{"formula": "zinc indium gallium telluride ZnInGaTe4", "sg": "I-4, #82", "xc": "r²SCAN+rVV10", "first-neighbor distance r(Ga–Te) [Å]": 2.63, "first-neighbor distance r(Zn–Te) [Å]": 2.65, "first-neighbor distance r(In–Te) [Å]": 2.80}
{"formula": "La-Ni-Al compound LaNi4Al8", "sg": "I4/mmm, #139", "xc": "r2SCAN", "first-neighbor distance r(Ni–Al) [Å]": 2.52, "first-neighbor distance r(La–Al) [Å]": 3.01}
{"formula": "barium lanthanum indium selenide Ba2LaInSe5", "sg": "Cmc2_1, #36", "xc": "r²SCAN+rVV10", "first-neighbor distance r(In–Se) [Å]": 2.53, "first-neighbor distance r(La–Se) [Å]": 2.90, "first-neighbor distance r(Ba–Se) [Å]": 3.28}
{"formula": "barium palladium germanide Ba6Pd2Ge", "sg": "Fmmm, #69", "xc": "r²SCAN+rVV10", "first-neighbor distance r(Ba–Pd) [Å]": 3.31, "first-neighbor distance r(Ba–Ge) [Å]": 3.35}
{"formula": "Ba-Mg-Pd-Ga compound BaMg2Pd2Ga2", "sg": "R-3m, #166", "xc": "r2SCAN", "first-neighbor distance r(Pd–Ga) [Å]": 2.63, "first-neighbor distance r(Mg–Pd) [Å]": 2.66, "first-neighbor distance r(Ba–Ga) [Å]": 3.47}
{"formula": "ScMgRhGa", "sg": "F-43m", "xc": "r2SCAN", "first-neighbor distance r(Mg–Rh) [Å]": 2.79, "first-neighbor distance r(Sc–Ga) [Å]": 2.79, "first-neighbor distance r(Sc–Rh) [Å]": 2.79}
{"formula": "magnesium rhodium phosphide MgRhP", "sg": "Pnma, #62", "xc": "r2SCAN", "first-neighbor distance r(Rh–P) [Å]": 2.39, "first-neighbor distance r(Mg–P) [Å]": 2.72}
{"formula": "La2CoGeO6", "sg": "R-3", "xc": "r²SCAN+U", "first-neighbor distance r(Ge–O) [Å]": 1.90, "first-neighbor distance r(Co–O) [Å]": 2.08, "first-neighbor distance r(La–O) [Å]": 2.41}